Calculated properties

We ran DFT-PBEsol on HfO5W (Pmma) and found that its cell volume V (Z = 2) is 175.3 Å³. We ran MACE-MPA-0 (machine-learned potential) on Al2As3Ga (R3) and found that its cell volume V (hexagonal axes, Z = 6) is 849.6 Å³. When GaIn2LaO6 (R-3) is calculated with SevenNet-l3i5 (machine-learned potential), the cell volume V (hexagonal axes) is 444.2 Å³ and the number of atoms in the cell is 30. We ran PBE+D3(BJ) on Bi2Se (P-3m1) and found that its cell volume V (12 atoms) is 362.9 Å³. When Ni2Zn3Zr (Imm2) is calculated with DFT-r2SCAN, the cell volume V (Z = 2) is 165.0 Å³ and the volume per atom is 13.75 Å³. We ran DFT-r2SCAN on Ga2GeN4Zn (P-42m) and found that its cell volume V is 90.56 Å³ and its number of formula units Z is 1. We ran DFT-PBEsol on B2 CuPd and found that its cell volume V (2 atoms) is 25.98 Å³. When BaP4Pt2 (I4/mmm) is calculated with DFT-r2SCAN, the cell volume V is 277.5 Å³, the number of formula units Z is 2 and the volume per atom is 19.82 Å³.